Calculated properties

Crystal	Space group	Theory	Result	observed
trigonal Mg2ZnO3	P-3m1	r²SCANh	calculated least direct gap 4.99 eV; density 4.79 g/cm³; energy above competing phases 33 meV/atom	-
monoclinic K2La2PaS6	C2/m	hybrid DFT (HSE06)	calculated least direct gap 2.02 eV	-
orthorhombic Mg2TaN3	Cmc2_1	hybrid DFT (HSE06)	calculated least direct gap 4.33 eV	-
monoclinic ordered K1.5Na0.5PbO3	C2/m	hybrid DFT (HSE06)	calculated least direct gap 2.78 eV; calculated band gap with spin-orbit coupling 2.65 eV; calculated least direct gap with spin-orbit coupling 2.78 eV	-
trigonal Sc4Zr2S9	P-3c1	hybrid DFT (HSE06)	calculated least direct gap 0.76 eV; calculated band gap with spin-orbit coupling 0.20 eV; calculated least direct gap with spin-orbit coupling 0.76 eV	-
K2FeO4	Pnma	hybrid DFT (HSE06)	calculated least direct gap 3.53 eV	-
orthorhombic LiAgZnF4	Imma	DFT (r2SCAN)	calculated least direct gap 2.38 eV	-
Cu2MgSiS4	Pmn21	hybrid DFT (HSE06)	calculated least direct gap 3.07 eV; calculated band gap with spin-orbit coupling 3.06 eV	band gap 3.2 eV (orthorhombic)